First-principles data

AgBa2P in R-3m, No. 166
functional: r2SCAN
stiffness matrix element C13: 16.14 GPa
stiffness matrix element C33: 30.65 GPa
stiffness matrix element C44: 15.22 GPa
Poisson's ratio (Voigt–Reuss–Hill average): 0.266
polycrystalline longitudinal elastic wave velocity v_l: 3.018 km s⁻¹
v_t (polycrystal): 1.704 km s⁻¹